Computed values

* lithium samarium molybdenum oxide LiSmMo2O8 (P2/c, #13): r2SCAN meta-GGA shear modulus 36 GPa, Young's modulus 96 GPa
* intermetallic Nb2CrRh (P4/mmm, #123): r2SCAN meta-GGA shear modulus 62.4 GPa, Young's modulus 171 GPa, Poisson ratio 0.37, density 9.26 g/cm³, hydrostatic bulk modulus 225 GPa, universal anisotropy index 0.12
* intermetallic La8CoNi2 (C2/m, #12): r2SCAN meta-GGA shear modulus 12.4 GPa, Young's modulus 32.1 GPa, Poisson ratio 0.29, density 6.28 g/cm³, hydrostatic bulk modulus 25.0 GPa, universal anisotropy index 1.0
* molybdenum gallium germanide MoGaGe (P3212, #153): r2SCAN meta-GGA shear modulus 120 GPa, Young's modulus 293 GPa
* fcc ScH2: r2SCAN meta-GGA shear modulus 73.3 GPa, Young's modulus 177 GPa, Poisson ratio 0.21, density 2.89 g/cm³, hydrostatic bulk modulus 101 GPa, universal anisotropy index 0.20; vs observed: density 2.851 g/cm³ (X-ray), bulk modulus 114 GPa
* strontium calcium sulfide SrCaS2 (Pmmn, #59): r2SCAN meta-GGA shear modulus 38 GPa, Young's modulus 94 GPa
* intermetallic TiNiCu (I4mm, #107): r2SCAN meta-GGA shear modulus 67 GPa, Young's modulus 178 GPa
* intermetallic Mg3Ta3W2Au4 (P4/mmm, #123): r2SCAN meta-GGA shear modulus 51 GPa, Young's modulus 136 GPa